First-principles data

Calculations on 3R-MoSSe in R3m, no. 160 with r²SCAN (remark: signs depend on the cell's orientation) yield a NLO coefficient d33 of -68.0 pm/V, a NLO coefficient d31 of -6.72 pm/V and a NLO coefficient d22 of -0.11 pm/V.
Calculations on monoclinic CdHgTe<sub>4</sub>Zn<sub>2</sub> in Cm, no. 8 (biaxially strained by -1% in the (001) plane) with r²SCAN yield a calculated smallest direct gap of 0.829 eV.
Calculations on a zirconium atom occupying a scandium lattice site (ZrSc) in rhombohedral InS<sub>2</sub>Sc in R-3m, no. 166 with r2SCAN with HSE06 band edges yield a (+1/0) thermodynamic transition level above the valence band edge of 0.83 eV and a (+1/0) thermodynamic transition level below the conduction band edge of 0.00 eV.
Calculations on hexagonal EuOSeZn in P6<sub>3</sub>mc, no. 186 with r²SCAN yield a closest Zn–O contact distance of 1.90 Å, a closest Eu–O contact distance of 2.39 Å and a closest Zn–Se contact distance of 2.48 Å.
With r²SCAN, we obtain for Ca8N4S in F-43m a frequency ω of the strongest infrared-active mode of 326 1/cm, a highest infrared intensity among the vibrational modes of 8647 km/mol, a total infrared intensity of 12076 km/mol and a maximum polar-mode LO frequency ω<sub>LO</sub> of 468 1/cm.
Calculations on GdI2 in P63/mmc with r2SCAN+rVV10 yield an electron DOS mass m<sub>de</sub> of 28 mₑ, an effective conduction band density of states (300 K) of 3.6e+21 per cm³, an energy distance to the next-lowest conduction band with the same spin orientation of 0.01 eV, an effective mass (holes) of 1.1 mₑ, a m<sub>h</sub>* (DOS) of 1.1 mₑ and a hole effective density of states (Nv) at room temperature of 3e+19 per cm³.
With r²SCAN, we obtain for monoclinic BLiO<sub>5</sub>U in P2<sub>1</sub>/c, no. 14 (evaluated at temperature T = 600 K) a lattice thermal conductivity along the a axis within a single 100 nm grain of 0.96 W/m·K, a lattice thermal conductivity along the b axis within a single 100 nm grain of 1.4 W/m·K and a κ<sub>L</sub> ∥ c (within one 100 nm grain) of 2.1 W/m·K.
Calculations on cubic CoGa<sub>2</sub>Ni in Fm-3m, no. 225 with r²SCAN (remark: metallic, and in good metals electrons carry most of the heat) yield a B/G ratio of 2.22, a longitudinal wave velocity of 5.55 km s⁻¹, a v<sub>t</sub> of 2.94 km s⁻¹, a mean acoustic wave velocity of 3.29 km s⁻¹, a Debye temperature T<sub>D</sub> of 429 K and a minimum lattice contribution to the thermal conductivity of 1.2 W/m·K.
With r2SCAN+U, we obtain for Cs2NaPuF6 in Fm-3m an energy above the hull (EAH) of 8 meV per atom and a density of 5.54 g/cm³.
Calculations on monoclinic Cl<sub>4</sub>Hf in C2/c, no. 15 with r2SCAN+rVV10 shifted to the HSE06 gap yield an optical absorption edge at 1 μm⁻¹ (direct transitions only) of 5.35 eV, a calculated optical absorption onset relative to E<sub>g</sub> of 0.29 eV, an optical absorption edge at 10 μm⁻¹ (direct transitions only) of 5.53 eV, an α at 589 nm (direct transitions only) of 0.00 per μm and an ideal solar cell efficiency for a 0.5 μm thick absorber with direct absorption only of 0.0 %.
With r²SCAN, we obtain for Heusler FeRu<sub>2</sub>Sn a magnetization of 0.86 T and a Fermi-level spin polarization of 8 %. As measured, FeRu2Sn (Fm-3m) has a saturation moment per atom of 0.825 μB (Heusler, 77 K, in a field of 7 kOe).
With r²SCAN, we obtain for monoclinic CsO<sub>7</sub>P<sub>2</sub>Pd in C2, no. 5 an energy above the hull (EAH) of 28 meV per atom, a cohesive energy E<sub>c</sub> of 4.80 eV/atom and a density of 3.49 g/cm³.